DFT (PBEsol) run on CoCaTeO5(110) (space group C2/c), 10.1 Å film finished: surface energy = 0.71 J/m2
MACE-MPA-0 (machine-learned potential) run on NiAs-type SnIr, +0.5% biaxial strain in the (11-20) plane finished: lowest optical phonon at the zone centre (negative if imaginary) = 93.68 cm⁻¹
r2SCAN meta-GGA run on Ga3Ti5 (space group P63/mcm) finished: mean field temperature = 198 K, Curie Weiss temperature = 198 K, magnon bandwidth = 228 meV
r2SCAN meta-GGA run on ScHf3C4 (space group P21/m) finished: volume = 12.9 Å³/atom
HSE06 hybrid DFT run on PbCuPr (space group P63/mmc), hole carriers finished: Seebeck coefficient at 600 K (doping 1e+18 per cm³) = -12 μV/K, Seebeck coefficient at 600 K (doping 1e+19 per cm³) = -12 μV/K, Seebeck coefficient at 600 K (doping 1e+20 per cm³) = -12 μV/K, Seebeck coefficient at 600 K (doping 1e+21 per cm³) = -10 μV/K
WC run on Be2MgP2(11-20) (space group P-3m1), 10.9 Å film finished: surface ionization energy = 4.91 eV
HSE06 hybrid DFT run on RhY2SrO6 (space group P21/c) finished: sizes of the largest moments within atomic spheres (Rh) = 0.60 μB
r2SCAN meta-GGA run on KCeNbO5 (space group C2/c) finished: computed band gap = 2.32 eV
r2SCAN+rVV10 run on AuBa6As2N (space group P21/c) finished: formation energy = -0.95 eV/atom
r2SCAN meta-GGA run on Al2IrCoBe8 (space group P-4m2) finished: computed smallest direct gap = 0.663 eV
r2SCAN with HSE06 band edges run on Ta7BiO19 (space group P-6c2), Ni incorporated on the Ta sublattice, site 2c at 1/3 2/3 0 (remark: further charges may be stable) finished: transition level above valence band (-1/-2) = 1.38 eV, transition level below conduction band (-1/-2) = 3.04 eV
r2SCAN+rVV10 run on AgTlTeO3 (space group Iba2) finished: electrons per atom (filled shells, Te 5s) = 1.3, band centre from the valence band top (filled shells, Te 5s) = -8.67 eV, electrons per atom (filled shells, Te 5p) = 2.0, band centre from the valence band top (filled shells, Te 5p) = -4.37 eV, electrons per atom (filled shells, O 2p) = 5.0, band centre from the valence band top (filled shells, O 2p) = -2.97 eV
HSE06+D3(BJ) run on Hf2Zr2NbS10 (space group P3m1), at 2 GPa finished: density of states within about 0.4 eV of the Fermi level = 0.132 states/eV per atom
HSE06 hybrid DFT run on Ba2ScO3F (space group P4/nmm), -1.6% uniaxial strain along [001] finished: lowest optical phonon at the zone centre (negative if imaginary) = 46.38 cm⁻¹
r2SCAN meta-GGA run on CdLiPO4 (space group Pna21) finished: bulk modulus = 78 GPa
DFT (PBEsol) run on CsCl-type SrTe (space group Pm-3m), at 1 GPa finished: volume = 31.6 Å³/atom